DFT results

At the r2SCAN+rVV10 level, Ba12Sb5P2 (C2/m) shows a volume of the conventional unit cell (Z = 2) of 1808 Å³. At the DFT (PBEsol) level, Mo2CrRuN4 (P-3m1) shows a volume of the conventional unit cell (8 atoms) of 74.55 Å³. According to DFT (r2SCAN), YCuSe2 (P1) has a volume of the conventional unit cell (8 atoms) of 192.6 Å³. According to DFT (r2SCAN), CaScIO6 (P-31c) has a volume of the conventional unit cell of 239.2 Å³, a number of atoms in the cell of 18 and a volume per atom of 13.29 Å³. At the hybrid DFT (HSE06) level, La4Hg3Ga (R-3m) shows a volume of the conventional unit cell (hexagonal axes) of 704.0 Å³ and a number of formula units Z of 3. At the r2SCAN+rVV10 level, Na2PdI4 (P4/m) shows a volume of the conventional unit cell of 251.9 Å³, a number of formula units Z of 1 and a volume per atom of 35.99 Å³. According to DFT (r2SCAN), Sc2HfSi (P4_2/n) has a volume of the conventional unit cell (Z = 8) of 662.4 Å³. At the DFT (r2SCAN) level, La2Rh3Sn (R-3m) shows a volume of the conventional unit cell (hexagonal axes) of 368.6 Å³, a number of formula units Z of 3 and a volume per atom of 20.48 Å³.